Calculated properties

MACE-MPA-0 (machine-learned potential) run on Cu6NAsBi2 in Fm-3m finished: cell volume V = 669.6 Å³, number of atoms in the cell = 40, volume per atom = 16.74 Å³
Stillinger-Weber (force field) run on CdZnSSe in R3m finished: cell volume V (hexagonal axes) = 285.9 Å³, number of formula units Z = 3, volume per atom = 23.82 Å³
PET-OMAD-S (machine-learned potential) run on germanium(IV) selenide (GeSe2) in I-42d finished: unit cell volume = 319.7 Å³, number of atoms in the cell = 12
MACE-MPA-0 (machine-learned potential) run on MoAl in Cmmm finished: unit cell volume (4 atoms) = 61.14 Å³
MACE-MPA-0 (machine-learned potential) run on SiGe in P3m1 finished: unit cell volume = 174.3 Å³, number of formula units Z = 4
MACE-MPA-0 (machine-learned potential) run on CdCoOS in P4/nmm (remark: doubtful: it relaxed to a cell whose proportions differ from the given one's by over 8%) finished: unit cell volume = 142.3 Å³, number of formula units Z = 2
r2SCAN+rVV10 run on BaMnIn3 in Pm-3m finished: unit cell volume = 136.7 Å³, number of formula units Z = 1, volume per atom = 27.33 Å³
r2SCAN run on Dy2FeN3 in Immm finished: cell volume V (Z = 2) = 150.6 Å³